First-principles data

We ran DFT (r2SCAN) on Ni₉Si₂V [P4/mmm, no. 123] and found that its ρλ figure of merit along the worst transport axis is 63.3 ×10⁻¹⁶ Ω m² and its degree of transport spin polarisation is 14 %. We ran r²SCAN+rVV10 on La₆NiTe₅ [C2/m, no. 12] and found that its energy above hull (E_hull) is 17 meV atom⁻¹, its atomisation energy per atom is 5.13 eV atom⁻¹, its ρ_calc is 6.47 g/cm^3 and its formation energy with SOC is -1.556 eV atom⁻¹. When In2CrSbO8 [Cmmm] is calculated with r²SCAN+U, the B0 is 196 GPa. When AgNb2Te4 [Pm] is calculated with r²SCAN+rVV10, the elastic stiffness C44 is 19.4 GPa, the elastic stiffness C55 is 13.8 GPa, the elastic stiffness C66 is 40.8 GPa, the elastic stiffness C15 is -1.3 GPa, the elastic stiffness C25 is -4.9 GPa and the elastic stiffness C35 is -6.6 GPa. We ran DFT (r2SCAN) on Sc5Pd4Al [P4/mmm] and found that its hyperbolic bandwidth is 0.00 eV and its ⟨ε2^inter⟩ (800–2500 nm) is 27. We ran r²SCAN + SOC on n-type carriers in perovskite GaO₃Y [Pnma, no. 62] and found that its maximum S²σ/τ at 300 K is 2.9 ×10¹⁰ W/(m K² s), its maximum S²σ/τ at 600 K is 7.9 ×10¹⁰ W/(m K² s) and its maximum S²σ/τ at 900 K is 14 ×10¹⁰ W/(m K² s). We ran DFT (r2SCAN) on 119Sn Mössbauer spectroscopy of BSnTi₃ [Pm3̄m, no. 221] and found that its Sn isomer shift δ (vs. CaSnO₃ or SnO₂) is 1.52 mm/s and its nuclear quadrupole splitting of Sn is 0.00 mm/s. We ran DFT (LDA) on In₅SSe₂Te₂ [R3m, no. 160] and found that its density of states within about 0.4 eV of the Fermi energy is 0.400 states/eV per atom. When InO₄P [Pnma, no. 62] is calculated with DFT (r2SCAN), the In a-axis RMS displacement at 298 K is 0.083 Å, the r.m.s. amplitude of vibration of indium parallel to the b axis at 298 K is 0.066 Å, the In c-axis RMS displacement at 298 K is 0.085 Å, the P a-axis RMS displacement at 298 K is 0.063 Å, the r.m.s. amplitude of vibration of phosphorus parallel to the b axis at 298 K is 0.070 Å and the P c-axis RMS displacement at 298 K is 0.066 Å. We ran r²SCAN+rVV10 shifted to the HSE06 gap on Bi₂OS₂ [Ibam, no. 72] and found that its theoretical excess of the optical onset over the energy gap is 0.40 eV, its direct absorption edge (α = 10 μm⁻¹) is 2.51 eV, its α_direct at λ = 589 nm is 0.00 per μm and its ideal solar cell efficiency η (thickness L = 0.5 μm, direct absorption) is 13.0 %. When Ba₂O₆SbTl [Fm3̄m, no. 225] is calculated with DFT (r2SCAN) (remark: has imaginary modes; may be too low, without LO-TO splitting), the maximum phonon wavenumber is 739 cm-1. When Li₃NbS₃Te [R3m, no. 160] (+2% biaxial strain parallel to (0001)) is calculated with DFT (r2SCAN), the wavenumber of the lowest-lying optical phonon at the Brillouin zone centre (negative if imaginary) is 59.46 cm-1, the orientationally averaged electronic relative permittivity εr,∞ is 3.330 and the polarization-averaged long-wavelength refractive index is 1.825. When Mg2SnF6 [P-31m] (at 300 K) is calculated with DFT (r2SCAN), the upper cut-off frequency enclosing 50% of the integrated spectral thermal conductivity κ(ω) is 75 cm-1 and the upper cut-off frequency enclosing 90% of the integrated spectral thermal conductivity κ(ω) is 289 cm-1. When amorphous (HfO₂)₀.₇₈(Sc₂O₃)₀.₂₂ is calculated with r²SCAN+rVV10 (remark: a learned potential made the glass; this method failed its lab check; its conductivities tend to be low), the Allen-Feldman thermal conductivity at 300 K is 0.881 W/(m K) and the 300 K thermal diffusivity is 0.346 mm²/s. We ran DFT (r2SCAN) on CuHfIr [Cmcm, no. 63] (-2.25% biaxial strain parallel to (010)) and found that its density of states within about 0.2 eV of the Fermi energy is 0.509 states/eV per atom, its energy difference ΔE with respect to the unstrained lattice is 14.92 meV atom⁻¹ and its average in-plane normal stress (+ tensile, − compressive) is -6.820 GPa. When Ba₂CaO₃ [C2/c, no. 15] is calculated with DFT-PBEsol, the atomic volume is 19.8 Å³/atom. We ran MS1 on MoSc₂Zn [P4/mmm, no. 123] and found that its theoretical electronic band gap is 0.00 eV. When Hf2TiSnC4 [P3m1] is calculated with DFT-PBEsol, the wavenumber of the lowest-lying optical phonon at the Brillouin zone centre (negative if imaginary) is 66.05 cm-1. We ran DFT (r2SCAN) on CaO₄Sc₂ [Pnma, no. 62] and found that its highest polar LO phonon frequency is 716 cm-1. When Al3AsSb2 [Imm2] is calculated with PET-OMat-S (machine-learned potential), the wavenumber of the lowest-lying optical phonon at the Brillouin zone centre (negative if imaginary) is 65.47 cm-1, the average κL at 300 K is 31.35 W/(m K) and the κl,avg (300 K, no isotope scattering) is 31.92 W/(m K). We ran DFT (r2SCAN) on orthorhombic F₃Gd (at a temperature of 300 K) and found that its lattice heat conductivity is 4.1 W/(m K), its lattice thermal conductivity without isotope scattering is 4.1 W/(m K), its lattice thermal conductivity including grain-boundary scattering (100 nm grains) is 3.1 W/(m K), its lattice thermal diffusivity is 1.4 mm²/s, its CV/V is 2.87 MJ/(m³ K) and its heat-capacity-weighted anharmonic phonon linewidth as a percentage of frequency is 2.8. When CsOSe₂U [P2₁/m, no. 11] is calculated with r²SCAN+rVV10, the theoretical electronic band gap is 1.04 eV. We ran DFT (r2SCAN) on MgGa2 [P63/mmc] and found that its modulus of rigidity is 16.2 GPa, its Young modulus is 44.7 GPa, its lateral contraction ratio ν is 0.38, its ρ_calc is 4.94 g/cm^3, its K is 60.3 GPa and its universal elastic anisotropy (AU) is 8.4. When GeHf₂Ir₅ [Pbam, no. 55] is calculated with DFT (r2SCAN), the density of states at the Fermi level is 0.32 per eV per atom.